Computed values

Q: What does r2SCAN+rVV10 give for P-6m2 MoP(10-11) on P6/mmm LaGa2(10-11)?
A: The ideal work of separation (W_sep) is 2.52 J m⁻², the shortest nearest-neighbour distance across the interface is 2.45 angstrom and the CPD is 0.564 eV.

Task: estimate the HSEsol result for Ti3C in Immm.
Answer: atomic volume 14.1 Å³/atom

Task: estimate the PET-OMAD-S (machine-learned potential) result for Mo2VB2 in P4/mbm.
Answer: C44 195.0 GPa, νH 0.232, longitudinal sound speed in the polycrystalline material 7.906 km/s, transverse elastic wave velocity in the polycrystal 4.671 km/s and elastic Debye temperature θD 701.1 K

Q: What does r2SCAN meta-GGA give for Co2ErB2 in I4/mmm?
A: The avg. Im ε_inter for λ from 800 to 2500 nm is 23.